DFT results

- monoclinic VSbO4 (space group P2_1/c): r²SCAN specific heat at constant volume at 298 K 0.458 kJ/(kg K)
- BaGeAs2 (space group I-42d): r2SCAN+rVV10 specific heat at constant volume at 298 K 0.265 kJ/(kg K)
- beta-CrHgO4: r²SCAN specific heat at constant volume at 298 K 0.358 kJ/(kg K)
- rhombohedral MgO (space group R-3m): r²SCAN specific heat at constant volume at 298 K 0.914 kJ/(kg K)
- monoclinic CuMgS2O8 (space group P2_1/c): r²SCAN specific heat at constant volume at 298 K 0.683 kJ/(kg K)
- orthorhombic MgP2 (space group Cmce): r²SCAN specific heat at constant volume at 298 K 0.753 kJ/(kg K)
- monoclinic Fe2TlS3 (space group P2_1/m): r²SCAN specific heat at constant volume at 298 K 0.330 kJ/(kg K)
- orthorhombic CaSr3Te4 (space group Cmmm): r2SCAN+rVV10 specific heat at constant volume at 298 K 0.240 kJ/(kg K)